{"compound": "scheelite-type europium(II) tungstate", "method": "DFT-r2SCAN", "electron band mass [mₑ]": 2.10}
{"compound": "ZnSiN₂ (zinc silicon nitride)", "space_group": "I4̄2d", "method": "DFT (LDA)", "electron band mass [mₑ]": 0.37}